DFT results

* Nb12MoO33 [#1]: r2SCAN (remark: signs depend on the cell's orientation) d13 (SHG) 0.74 pm/V, d12 (SHG) -0.69 pm/V, d14 (SHG) -0.13 pm/V, d11 (SHG) 0.05 pm/V, d31 (SHG) -0.01 pm/V, d22 (SHG) -0.01 pm/V
* half-Heusler LiGaSi: r2SCAN (remark: signs depend on the cell's orientation) d14 (SHG) 56.0 pm/V
* IrSiS [#4]: r2SCAN (remark: signs depend on the cell's orientation) d22 (SHG) 127 pm/V, d16 (SHG) 17.7 pm/V, d23 (SHG) -4.71 pm/V, d14 (SHG) 1.75 pm/V
* Cd2SnGeP4 [#82]: r2SCAN (remark: signs depend on the cell's orientation) d14 (SHG) 129 pm/V, d31 (SHG) -16.3 pm/V
* type-VIII clathrate Si: r2SCAN (remark: signs depend on the cell's orientation) d14 (SHG) -19.1 pm/V
* PdF4 [Fdd2]: r2SCAN (remark: signs depend on the cell's orientation) d31 (SHG) -24.5 pm/V, d32 (SHG) -18.3 pm/V, d33 (SHG) 0.89 pm/V